Computed values

Within PBEsol, CsZnInBr5Cl (P1) is found to have a cell volume of 317.8 Å³, a number of formula units Z of 1 and a volume per atom of 35.31 Å³.

ScCrF5 (C2/c) was studied in r2SCAN+U+rVV10, where its unit cell volume (28 atoms) equals 406.8 Å³.

Within r²SCAN, Pt2SnSb (P-6m2) is found to have a cell volume (4 atoms) of 82.16 Å³ and a volume per atom of 20.54 Å³.

Within HSE06, NbZn2Tl (P4/mmm) is found to have a cell volume of 68.91 Å³, a number of formula units Z of 1 and a volume per atom of 17.23 Å³.

Rh6Al5Si2 (R-3m) was studied in r²SCAN, where its volume of the conventional unit cell (hexagonal axes) equals 532.4 Å³ and its number of atoms in the cell equals 39.

Within r²SCAN, Na2PbP4O12 (Cmme) is found to have a unit-cell volume (Z = 4) of 1008 Å³ and a volume per atom of 13.26 Å³.

Within PET-MAD-S 1.6+D3(BJ) (machine-learned potential), In2SeS (R3m) is found to have a unit-cell volume (hexagonal axes) of 331.3 Å³ and a number of atoms in the cell of 12.

Within r²SCAN, BaPd5 (P6/mmm) is found to have a conventional cell volume (6 atoms) of 116.2 Å³ and a volume per atom of 19.36 Å³.

Within PBEsol, MgSc5N6 (C2/m) is found to have a cell volume V (24 atoms) of 265.7 Å³.

Nb2TaMo3 (P4mm) was studied in HSEsol, where its unit cell volume (Z = 1) equals 97.23 Å³.

Within PBEsol, Co3Fe (Pm-3m) is found to have a volume of the unit cell (Z = 1) of 42.49 Å³.

Within r2SCAN+rVV10, CaMgTe2 (R-3m) is found to have a conventional cell volume (hexagonal axes) of 347.0 Å³, a number of formula units Z of 3 and a volume per atom of 28.92 Å³.